DFT results

K2NiF4-type Ca2SiO4 was studied in MACE-MPA-0 (machine-learned potential), where its unit cell volume equals 152.9 Å³ and its number of formula units Z equals 2.
ScMnSi (scandium manganese silicide) (P4/nmm) was studied in r²SCAN, where its cell volume V (6 atoms) equals 96.72 Å³.
Within MACE-MPA-0 (machine-learned potential), Al6Si5 (aluminum silicide) (R-3c) is found to have a volume of the conventional unit cell (hexagonal axes) of 1273 Å³, a number of atoms in the cell of 66 and a volume per atom of 19.29 Å³.
Within r2SCAN+rVV10, CuAuSn6Bi2 (C2) is found to have a conventional cell volume of 508.3 Å³ and a number of formula units Z of 2.